[the study of a defect (r²SCAN, along one configuration coordinate)] rhombohedral Li8Nb7O24Ta (R3), Al substitutional on Ta: width of the defect's emission band at half its height, at 300 K = 0.89 eV, defect's Huang-Rhys factor = 15.9
[the study of a defect (r²SCAN+rVV10, along one configuration coordinate)] Ag2HgGeSe2S2 (C2), Pb on Se's site: width of the defect's emission band at half its height, at 300 K = 0.30 eV, defect's Huang-Rhys factor = 38.0